DFT results

Ba1 Pt2 S3 (P41212) by r2SCAN -> bulk modulus 71 GPa